First-principles data

| formula | space group | method | volume of the unit cell (Z = 2) [Å³] |
|---|---|---|---|
| FeB4 | Pnnm | DFT (r2SCAN) | 71.10 |